DFT results

compound; symmetry; method; E_above_hull [meV/atom]; E_coh [eV/atom]; DOS at EF [per eV per atom]; unenhanced Sommerfeld coefficient γ [mJ/(mol K²)]; calculated density [g cm⁻³]; lab value
triclinic vanadium(III) sulfide (V2S3); P-1, #2; r2SCAN; 19; 4.86; 0.21; 2.45; 3.82; V2S3 (phase not stated): density = 4.7 g/cm³ (288 to 298 K)